Computed values

Rb4K2BiSb (space group P-6m2) by r2SCAN+rVV10 → distance between the nearest potassium and bismuth atoms 3.56 Å, distance between the nearest potassium and antimony atoms 3.56 Å, nearest-neighbour spacing d(Rb–Rb) 3.71 Å, distance between the nearest rubidium and antimony atoms 3.76 Å
LiSnSbS4 (space group Imma) by r²SCAN → distance between the nearest lithium and sulfur atoms 2.42 Å, distance between the nearest tin and sulfur atoms 2.54 Å, distance between the nearest antimony and sulfur atoms 2.74 Å
NaZnFe2(PO4)3 (space group P2_12_12_1) by r2SCAN+U → distance between the nearest phosphorus and oxygen atoms 1.51 Å, distance between the nearest iron and oxygen atoms 1.86 Å, distance between the nearest zinc and oxygen atoms 1.92 Å, distance between the nearest sodium and oxygen atoms 2.37 Å
V4FeNi15 (space group P4/mmm) by r²SCAN → distance between the nearest vanadium and nickel atoms 2.46 Å, nearest-neighbour spacing d(Ni–Ni) 2.48 Å, distance between the nearest iron and nickel atoms 2.49 Å